DFT results

[HSE06] SrMgGe (space group Pnma), lithium on the magnesium site: trap level Et − Ev (-/0) = 0.00 eV, trap depth Ec − Et (-/0) = 0.39 eV
[r2SCAN with HSE06 band edges] Mg2TaN3 (space group C2/m), carbon on the nitrogen site, site 4i at 0.23 0 0.74 (remark: further charges may be stable): trap level Et − Ev (-/0) = 0.21 eV, trap depth Ec − Et (-/0) = 1.92 eV
[r2SCAN with HSE06 band edges] Be2PN3 (space group Cmc2_1), oxygen on the nitrogen site, site 8b at 0.16 0.17 0.38 (remark: further charges may be stable): trap level Et − Ev (-/+) = 4.93 eV, trap depth Ec − Et (-/+) = 1.40 eV
[r2SCAN with HSE06 band edges] 2H-copper indium oxide, oxygen interstitial: trap level Et − Ev (0/+) = 0.59 eV, trap depth Ec − Et (0/+) = 1.09 eV
[r2SCAN with HSE06 band edges] kotoite (trimagnesium diborate), beryllium on the boron site: trap level Et − Ev (0/+) = 0.55 eV, trap depth Ec − Et (0/+) = 6.71 eV, trap level Et − Ev (-/0) = 1.61 eV, trap depth Ec − Et (-/0) = 5.66 eV
[HSE06] tritin tetraoxide (Sn3O4) (space group P4_2/mbc), nitrogen on the oxygen site, site 8h at 0.1 0.62 0 (remark: further charges may be stable): trap level Et − Ev (-/0) = 0.45 eV, trap depth Ec − Et (-/0) = 1.90 eV
[HSE06] chalcopyrite ZnSiSb2, carbon on the antimony site: trap level Et − Ev (-/0) = 0.01 eV, trap depth Ec − Et (-/0) = 1.16 eV
[r2SCAN with HSE06 band edges] RbYO2 (space group R-3m), interstitial O (remark: further charges may be stable): trap level Et − Ev (0/+) = 0.92 eV, trap depth Ec − Et (0/+) = 4.24 eV, trap level Et − Ev (2-/0) = 3.25 eV, trap depth Ec − Et (2-/0) = 1.91 eV
[HSE06] Mg2HgSe3 (space group Cc), selenium vacancy, site 4a at 0.37 0.09 0.12: trap level Et − Ev (0/2+) = 1.29 eV, trap depth Ec − Et (0/2+) = 0.91 eV, trap level Et − Ev (2-/0) = 2.16 eV, trap depth Ec − Et (2-/0) = 0.04 eV
[DD-RSH-CAM] theta-aluminium trifluoride, aluminum interstitial: trap level Et − Ev (-/0) = 12.51 eV, trap depth Ec − Et (-/0) = 2.78 eV
[r2SCAN with HSE06 band edges] half-Heusler HfNiSn (space group F-43m), Hf vacancy (remark: further charges may be stable): trap level Et − Ev (2-/-) = 0.43 eV, trap depth Ec − Et (2-/-) = 0.03 eV
[DD-RSH-CAM] orthorhombic-I zirconium(IV) oxide (space group Pbca), sulfur on the oxygen site, site 8c at 0.13 0.71 0.37 (remark: further charges may be stable): trap level Et − Ev (2+/4+) = 2.42 eV, trap depth Ec − Et (2+/4+) = 3.87 eV, trap level Et − Ev (0/2+) = 2.59 eV, trap depth Ec − Et (0/2+) = 3.70 eV
[HSE06] Ag2CdSnS4 (space group Pc), aluminum on the tin site: trap level Et − Ev (-/0) = 0.15 eV, trap depth Ec − Et (-/0) = 1.43 eV
[r2SCAN with HSE06 band edges] ZrCuSiAs-type LaZnAsO, nickel on the zinc site: trap level Et − Ev (-/0) = 0.60 eV, trap depth Ec − Et (-/0) = 0.71 eV, trap level Et − Ev (2-/-) = 1.04 eV, trap depth Ec − Et (2-/-) = 0.27 eV
[HSE06] Cu2AlBSe4 (space group I-4), selenium vacancy: trap level Et − Ev (0/2+) = 0.63 eV, trap depth Ec − Et (0/2+) = 2.00 eV, trap level Et − Ev (-/0) = 1.22 eV, trap depth Ec − Et (-/0) = 1.42 eV, trap level Et − Ev (2-/-) = 1.87 eV, trap depth Ec − Et (2-/-) = 0.76 eV
[r2SCAN with HSE06 band edges] Sr2Zr3O8 (space group C2/m), nickel on the zirconium site, site 4h at 0 0.26 0.5 (remark: further charges may be stable): trap level Et − Ev (2+/3+) = 0.45 eV, trap depth Ec − Et (2+/3+) = 5.06 eV, trap level Et − Ev (0/2+) = 0.91 eV, trap depth Ec − Et (0/2+) = 4.59 eV, trap level Et − Ev (-/0) = 2.16 eV, trap depth Ec − Et (-/0) = 3.34 eV
[r2SCAN with HSE06 band edges] Li4InAsO6 (space group C2), arsenic on the indium site (remark: further charges may be stable): trap level Et − Ev (0/2+) = 3.05 eV, trap depth Ec − Et (0/2+) = 1.85 eV
[r2SCAN+rVV10 with HSE06 band edges] MgGeTe2 (space group R-3m), arsenic on the germanium site: trap level Et − Ev (-/+) = 0.43 eV, trap depth Ec − Et (-/+) = 0.19 eV
[HSE06] Sr4CaO5 (space group I4/m), F on O's site, site 2b at 0 0 0.5 (remark: further charges may be stable): trap level Et − Ev (0/+) = 4.87 eV, trap depth Ec − Et (0/+) = 0.02 eV
[HSE06] CdZn3Se4 (space group Amm2), Zn vacancy, site 2a at 0 0 0.5 (remark: further charges may be stable): trap level Et − Ev (0/2+) = 0.29 eV, trap depth Ec − Et (0/2+) = 1.74 eV, trap level Et − Ev (2-/0) = 0.57 eV, trap depth Ec − Et (2-/0) = 1.46 eV
[DD-RSH-CAM] Mg5CdS6 (space group C2/m), sulfur vacancy, site 8j at 0.24 0.17 0.25 (remark: further charges may be stable): trap level Et − Ev (0/2+) = 2.17 eV, trap depth Ec − Et (0/2+) = 1.51 eV
[HSE06] calcium monoaluminate (CaAl2O4) (space group P2_1/m), magnesium on the aluminum site, site 2e at 0.35 0.25 0.87 (remark: further charges may be stable): trap level Et − Ev (-/0) = 0.68 eV, trap depth Ec − Et (-/0) = 6.20 eV
[r²SCAN] bixbyite diindium trioxide, tin on the indium site neighboring an oxygen interstitial: trap level Et − Ev (-/+) = 1.23 eV
[r2SCAN with HSE06 band edges] La2WO6 (space group Pmn21), La on W's site, site 2a at 0 0.25 0.52: trap level Et − Ev (-/0) = 1.36 eV, trap depth Ec − Et (-/0) = 2.98 eV, trap level Et − Ev (3-/-) = 1.85 eV, trap depth Ec − Et (3-/-) = 2.49 eV
[r2SCAN with HSE06 band edges] Ba2ZnN2 (space group I4/mmm), barium on the zinc site: trap level Et − Ev (0/+) = 0.55 eV, trap depth Ec − Et (0/+) = 0.73 eV
[r2SCAN+rVV10 with HSE06 band edges] LaPS4 (space group I4_1/acd), zirconium on the lanthanum site, site 8a at 0 0.25 0.38: trap level Et − Ev (0/+) = 2.40 eV, trap depth Ec − Et (0/+) = 1.13 eV, trap level Et − Ev (-/0) = 2.71 eV, trap depth Ec − Et (-/0) = 0.82 eV, trap level Et − Ev (3-/-) = 3.20 eV, trap depth Ec − Et (3-/-) = 0.34 eV
[HSE06] amorphous O0.6667Ti0.3333, chromium on the titanium site, mean over sites (remark: this method failed its lab check; a learned potential made the glass): trap level Et − Ev (0/2+) = 1.52 eV, trap depth Ec − Et (0/2+) = 2.72 eV, trap level Et − Ev (-/+) = 1.85 eV, trap depth Ec − Et (-/+) = 2.39 eV, trap level Et − Ev (-/2+) = 1.68 eV, trap depth Ec − Et (-/2+) = 2.56 eV
[r2SCAN with HSE06 band edges] MgBeSe2 (space group I-42d), interstitial hydrogen atom: trap level Et − Ev (-/+) = 1.68 eV, trap depth Ec − Et (-/+) = 1.97 eV
[HSE06] Ba2OTe (space group P4/nmm), tellurium interstitial (remark: further charges may be stable): trap level Et − Ev (+/2+) = 0.46 eV, trap depth Ec − Et (+/2+) = 2.15 eV, trap level Et − Ev (0/+) = 0.58 eV, trap depth Ec − Et (0/+) = 2.02 eV, trap level Et − Ev (2-/0) = 2.33 eV, trap depth Ec − Et (2-/0) = 0.27 eV
[HSE06] amorphous O0.6Ga0.4, phosphorus on the oxygen site, mean over sites (remark: this method failed its lab check; a learned potential made the glass): trap level Et − Ev (0/+) = 3.35 eV, trap depth Ec − Et (0/+) = 0.40 eV, trap level Et − Ev (-/0) = 2.38 eV, trap depth Ec − Et (-/0) = 1.37 eV, trap level Et − Ev (-/+) = 2.87 eV, trap depth Ec − Et (-/+) = 0.88 eV
[HSE06] amorphous O0.6Al0.4, interstitial gold atom, mean over sites (remark: this method failed its lab check; a learned potential made the glass): trap level Et − Ev (2+/3+) = 0.93 eV, trap depth Ec − Et (2+/3+) = 4.53 eV, trap level Et − Ev (+/2+) = 0.84 eV, trap depth Ec − Et (+/2+) = 4.63 eV, trap level Et − Ev (0/+) = 3.59 eV, trap depth Ec − Et (0/+) = 1.87 eV
[DD-RSH-CAM] strontium thioindate (SrIn2S4) (space group Fddd), indium on the sulfur site, site 32h at 0.02 -0.0 0.66 (remark: further charges may be stable): trap level Et − Ev (3-/-) = 3.67 eV, trap depth Ec − Et (3-/-) = 0.16 eV